Calculated properties

r2SCAN run on H₉Si₃N in No. 2 finished: electronic band gap at the r2SCAN level without SOC = 4.43 eV